HfAl7 in Fm-3m, No. 225 | PET-OMat-S (machine-learned potential) | polycrystalline shear modulus in the Voigt-Reuss-Hill approximation 42.80 GPa | Hill-averaged Young's modulus 112.3 GPa | c11 143.2 GPa | c12 78.07 GPa | c44 51.38 GPa | Poisson's ratio (Hill) 0.312
MgCd2Hg2Te5 in I-4m2, No. 119, [001] axis strained uniaxially by -1% | DFT-r2SCAN | calculated electronic band gap 0.65 eV
MgCd3Te4 in I-42m, No. 121 | DFT-PBEsol (remark: without LO-TO splitting) | highest optical phonon frequency at Γ 245 cm-1
Cu2BeSiS4 in I-42m, holes | r²SCAN with spin–orbit coupling | 600 K Seebeck coefficient when doped to 1e+18 carriers per cubic centimeter 676 uV/K | 600 K Seebeck coefficient when doped to 1e+19 carriers per cubic centimeter 478 uV/K | 600 K Seebeck coefficient when doped to 1e+20 carriers per cubic centimeter 286 uV/K | 600 K Seebeck coefficient when doped to 1e+21 carriers per cubic centimeter 138 uV/K
FeAs3O9 in Cc | r²SCAN+U | bulk modulus K 49 GPa
MgCd2ZnO4 in Imma, No. 74 | DFT-r2SCAN | highest LO frequency of the IR-active modes 540 cm-1
ZnSnAsP in I212121, P vacancy, in the growth that favours it most | r²SCAN with HSE06 band edges (remark: further charges may be stable) | defect formation energy E^f for a mid-gap Fermi level 1.35 eV
La4SnTe2S in Imma | r²SCAN+rVV10 | CIELAB lightness L* 63 | CIE a* -3 | CIELAB b* 4 | chroma (C*ab) 5